Calculated properties

1. LuB3O6 (space group Ibam): r2SCAN+rVV10 volume of the unit cell 376.4 Å³, number of atoms in the cell 40
2. OsReO4 (space group P21212): r²SCAN unit cell volume 124.1 Å³, number of atoms in the cell 12
3. PaIr2P2 (space group P-3m1): r²SCAN volume of the conventional unit cell 86.40 Å³, number of atoms in the cell 5
4. magnesium metagermanate (space group P4mm): PBE+D3(BJ) unit cell volume (5 atoms) 57.01 Å³